Calculations on LaCuBN (P4/nmm) with r2SCAN yield a cell volume (8 atoms) of 108.9 Å³ and a volume per atom of 13.61 Å³.

With SevenNet-l3i5 (machine-learned potential), we obtain for ScNi2 (Fd-3m) a cell volume V of 328.2 Å³ and a number of atoms in the cell of 24.

With r2SCAN, we obtain for CuGaS2 (R-3m) a unit cell volume (hexagonal axes, Z = 3) of 230.9 Å³.

With r²SCAN+rVV10, we obtain for TiTa3S6 (P6_3/mcm) a volume of the conventional unit cell (Z = 2) of 355.4 Å³.